First-principles data

Ag2NiPdO4 in P2/m, at 600 K; r2SCAN+U; 100 × F_cubic/F_harmonic at classical thermal displacements: 22; percentage contribution of four-phonon processes to the scattering of heat-carrying phonons: 23; wave-like tunneling share of κL in percent: 3
MnZrSe4 in C2/m, at 300 K; r2SCAN+rVV10; 100 × F_cubic/F_harmonic at classical thermal displacements: 19; percentage contribution of four-phonon processes to the scattering of heat-carrying phonons: 9; wave-like tunneling share of κL in percent: 3
monoclinic Ca3CuIrO6 in C2/c, #15, at 300 K; DFT-r2SCAN; 100 × F_cubic/F_harmonic at classical thermal displacements: 16; percentage contribution of four-phonon processes to the scattering of heat-carrying phonons: 9; wave-like tunneling share of κL in percent: 17
hexagonal BaYGe4N7 in P6_3mc, #186, at 600 K; DFT-r2SCAN; 100 × F_cubic/F_harmonic at classical thermal displacements: 20; percentage contribution of four-phonon processes to the scattering of heat-carrying phonons: 19; wave-like tunneling share of κL in percent: 13
trigonal BiInTeO6 in P-31c, #163, at 300 K; DFT-r2SCAN; 100 × F_cubic/F_harmonic at classical thermal displacements: 14; percentage contribution of four-phonon processes to the scattering of heat-carrying phonons: 8; wave-like tunneling share of κL in percent: 8
SrMnIrO6 in P312, at 300 K; r2SCAN+U; 100 × F_cubic/F_harmonic at classical thermal displacements: 15; percentage contribution of four-phonon processes to the scattering of heat-carrying phonons: 6; wave-like tunneling share of κL in percent: 2
Zr5Sb3S in P63/mcm, at 300 K; DFT-r2SCAN; 100 × F_cubic/F_harmonic at classical thermal displacements: 15; percentage contribution of four-phonon processes to the scattering of heat-carrying phonons: 11; wave-like tunneling share of κL in percent: 7
orthorhombic GeO in Pca2_1, #29, at 300 K; r2SCAN+rVV10; 100 × F_cubic/F_harmonic at classical thermal displacements: 17; percentage contribution of four-phonon processes to the scattering of heat-carrying phonons: 7; wave-like tunneling share of κL in percent: 1
ilmenite-type MgTiO3, at 600 K; DFT-r2SCAN; 100 × F_cubic/F_harmonic at classical thermal displacements: 19; percentage contribution of four-phonon processes to the scattering of heat-carrying phonons: 9; wave-like tunneling share of κL in percent: 16
Ba2PtHfO6 in Fm-3m, at 300 K; DFT-r2SCAN; 100 × F_cubic/F_harmonic at classical thermal displacements: 14; percentage contribution of four-phonon processes to the scattering of heat-carrying phonons: 5; wave-like tunneling share of κL in percent: 4
huntite-type TmAl3(BO3)4, at 300 K; DFT-r2SCAN; 100 × F_cubic/F_harmonic at classical thermal displacements: 11; percentage contribution of four-phonon processes to the scattering of heat-carrying phonons: 7; wave-like tunneling share of κL in percent: 7
trigonal GaSiAsS in P3m1, #156, at 600 K; r2SCAN+rVV10; 100 × F_cubic/F_harmonic at classical thermal displacements: 22; percentage contribution of four-phonon processes to the scattering of heat-carrying phonons: 17; wave-like tunneling share of κL in percent: 0.00
trigonal Sc2In4O9 in P-3c1, #165, at 600 K; DFT-r2SCAN; 100 × F_cubic/F_harmonic at classical thermal displacements: 23; percentage contribution of four-phonon processes to the scattering of heat-carrying phonons: 9; wave-like tunneling share of κL in percent: 14